{"formula": "Cr3Si4", "sg": "I4/mmm", "xc": "r²SCAN", "R(450 nm) [%]": 43, "R(550 nm) [%]": 43, "R(633 nm) [%]": 43, "R(650 nm) [%]": 44}
{"formula": "CsIn(HPO4)2", "sg": "P21/c, no. 14", "xc": "r²SCAN", "distance to the convex hull [meV atom⁻¹]": 0.0, "cohesion energy [eV atom⁻¹]": 4.77, "ρ_calc [g cm⁻³]": 4.01}